First-principles data

formula	symmetry	method	result
TaMo3N4	P-6m2	MACE-MPA-0 (machine-learned potential)	Hill-averaged shear modulus G<sub>H</sub> 181.2 GPa; isotropic Young's modulus in the Voigt–Reuss–Hill (VRH) scheme 471.0 GPa; c<sub>11</sub> 615.5 GPa; c<sub>12</sub> 257.4 GPa; c<sub>13</sub> 254.1 GPa; c<sub>33</sub> 780.5 GPa
tetragonal ScNiPdSi<sub>3</sub>	I4/mmm	r2SCAN meta-GGA	crystallographic density D<sub>x</sub> 5.45 g/cm³; energy above the lowest-energy combination of other phases 3 meV/atom; atomization energy per atom 5.16 eV/atom; N(E<sub>F</sub>) 0.41 per eV per atom
zinc-blende Si<sub>0.5</sub>Ge<sub>0.5</sub>	-	DFT (PBEsol)	average volume per atom 21 A^3/atom
trigonal lithium zirconium chloride	P-31m	HSE06 hybrid DFT	calculated direct band gap 4.73 eV